DFT results

formula, space group, functional, result
La₂CrN₄, Pnma, DFT (r2SCAN), average Bader volume of La 18.8 Å^3; average Bader volume of Cr 7.3 Å^3; average Bader volume of N 14.3 Å^3
ScRu2Si, Fm-3m, DFT (r2SCAN), average Bader volume of Sc 8.8 Å^3; average Bader volume of Ru 17.2 Å^3; average Bader volume of Si 12.9 Å^3
Tl₅LaCl₈, I4̄, r2SCAN+rVV10, average Bader volume of Tl 29.7 Å^3; average Bader volume of La 20.0 Å^3; average Bader volume of Cl 28.6 Å^3
PdCu5Au6, Immm, DFT (r2SCAN), average Bader volume of Pd 15.3 Å^3; average Bader volume of Cu 11.0 Å^3; average Bader volume of Au 17.9 Å^3
SrAgP, P6̄m2, DFT (r2SCAN), average Bader volume of Sr 19.1 Å^3; average Bader volume of Ag 23.7 Å^3; average Bader volume of P 28.0 Å^3
Cd₂VO₃(PO₄), Cm, DFT (r2SCAN), average Bader volume of Cd 15.0 Å^3; average Bader volume of V 7.4 Å^3; average Bader volume of P 2.8 Å^3; average Bader volume of O 15.1 Å^3
ordered AgIn₀.₅Ga₀.₅, R3m, DFT (r2SCAN), average Bader volume of Ag 19.2 Å^3; average Bader volume of In 20.5 Å^3; average Bader volume of Ga 16.7 Å^3
Mn4AlSnC2, P-6m2, DFT (r2SCAN), average Bader volume of Mn 10.8 Å^3; average Bader volume of Al 14.9 Å^3; average Bader volume of Sn 21.1 Å^3; average Bader volume of C 9.9 Å^3
Co₅CrO₁₂, P1̄, r2SCAN+U+rVV10, average Bader volume of Co 6.7 Å^3; average Bader volume of Cr 6.7 Å^3; average Bader volume of O 11.6 Å^3
LaPt₂CuGa, I4̄m2, DFT (r2SCAN), average Bader volume of La 20.7 Å^3; average Bader volume of Pt 23.8 Å^3; average Bader volume of Cu 13.5 Å^3; average Bader volume of Ga 14.2 Å^3
FeCo₅Pt₁₂, Cmmm, DFT (r2SCAN), average Bader volume of Fe 9.3 Å^3; average Bader volume of Co 9.8 Å^3; average Bader volume of Pt 16.3 Å^3
FrAuGa, Cmce, DFT (r2SCAN), average Bader volume of Fr 47.2 Å^3; average Bader volume of Au 38.1 Å^3; average Bader volume of Ga 24.2 Å^3